DFT results

When NaBa₄Ru₃O₁₂ (space group P6₃mc) (at a temperature of 600 K) is calculated with DFT-r2SCAN, the frequency below which heat is carried (50%) is 50 cm-1 and the frequency below which heat is carried (90%) is 155 cm-1.
When Rb₂PtO₂ (space group I4/mmm) is calculated with r2SCAN+SOC (remark: may be wrong, to judge by measurements), the magnetic anisotropy constant is -54.2 MJ/m³ and the magnetic anisotropy energy is -41 meV per magnetic atom.
We ran r2SCAN+U on LiCrMo2O8 (space group P-1) (at 300 K) and found that its median free path (heat carriers) is 12 nm, its median speed (heat carriers) is 2.6 km/s and its median lifetime (heat carriers) is 3.6 ps.
We ran DFT-r2SCAN on La₂Co₂Sn (space group C2/c) and found that its electrons per atom (filled shells, Sn 5s) is 1.4, its band centre from the Fermi level (filled shells, Sn 5s) is -7.52 eV, its electrons per atom (filled shells, Sn 5p) is 3.0 and its band centre from the Fermi level (filled shells, Sn 5p) is -2.25 eV.